DFT results

Crystal, Symmetry, Case, Functional, Remark, Surface energy σ [J/m²]
AlZrAu₂ (110) surface, Fm3̄m, terminated by AlZrAu2 over AlZrAu2, r2SCAN, -, 1.4
MgPdGa, P-62m, "(10-10) surface, 8.5 Å film", vdW-DF-cx, doubtful: it includes the strain energy of another functional's geometry, 1.4
DyTlS₂ (0001) surface, R3̄m, -, r2SCAN+rVV10, may be polar, 0.9
SnV₂ (101) surface, I4/mmm, 12.1 Å thick film, MACE-MPA-0 (machine-learned potential), -, 1.7
Zn₃Au₃Cs₂ (011̄8) surface, R3̄m, -, r2SCAN, -, 0.4
SrTiN2, P4/nmm, "(100) surface, 17.3 Å film", LDA, doubtful: it includes the strain energy of another functional's geometry, 1.5
Rh₅W (010) surface, Amm2, 8.2 Å thick film, mBEEF, doubtful: it includes the strain energy of another functional's geometry, 2.7
Be₅CdSe₆ (001) surface, P4̄m2, -, r2SCAN, -, 0.8
AlFe₅Mn₂ (011̄8) surface, R3̄m, -, r2SCAN, -, 2.0
orthorhombic SrPbO3, Pnma, "(001) surface, ending in 2 O over O", r2SCAN, -, 1.0
Sn₂GaTa₅ (411) surface, I4/mcm, -, r2SCAN, -, 2.0
LuS (303̄1) surface, P6̄m2, -, r2SCAN, -, 1.1